Simulation summary

Rh₆CsTe₂ (space group P4/mmm) was studied in r2SCAN+rVV10 (remark: the magnetic order is undecided), where its magnetic moment equals 0.00 μ_B/atom.

Within r2SCAN, AlNi₅ (space group C2/m) is found to have a magnetic moment of 0.36 μ_B/atom.

Within r2SCAN+U, Sc₃FeO₆ (space group R3) is found to have a magnetic moment of 0.00 μ_B/atom.

Within r2SCAN, Pd₁₂Mn₃Hf (space group P4/mmm) is found to have a magnetic moment of 0.00 μ_B/atom.